Simulation summary

Crystal; Space group; Theory; Remark; Result
Ni2HfGa; Fm-3m; r2SCAN; -; unit cell volume (16 atoms) 218.6 Å³
Ti2S3; C2/c; r2SCAN; -; "unit cell volume 698.8 Å³; number of formula units Z 8"
Pb2SnSe2Te; Immm; r2SCAN; -; "unit cell volume 365.0 Å³; number of formula units Z 2"
Pb2AsNbO6; Amm2; MACE-MPA-0 (machine-learned potential); doubtful: it relaxed to a cell whose proportions differ from the given one's by over 8%; "unit cell volume 314.8 Å³; number of atoms in the cell 20"
HfScN2; I4_1/amd; r2SCAN; -; "unit cell volume 182.9 Å³; number of atoms in the cell 16"
SnAu7; Fm-3m; PBEsol; -; "unit cell volume (32 atoms) 565.2 Å³; volume per atom 17.66 Å³"
Ga3Ni5; Cmmm; HSE06; -; unit cell volume (Z = 2) 185.0 Å³
FrGe2F5; I4/mmm; PBEsol; -; unit cell volume (16 atoms) 277.7 Å³
ordered Hf0.5Ti0.5O2; P-4m2; r2SCAN; -; "unit cell volume (6 atoms) 62.36 Å³; volume per atom 10.39 Å³"
Ga2Ru2Sr; I4/mmm; r2SCAN; -; "unit cell volume (10 atoms) 191.8 Å³; volume per atom 19.18 Å³"
BiNa5F8; C2/m; SevenNet-0 (machine-learned potential); -; "unit cell volume 459.0 Å³; number of formula units Z 2"
IrRuY8Se6; Immm; PBEsol; -; "unit cell volume 751.0 Å³; number of formula units Z 2; volume per atom 23.47 Å³"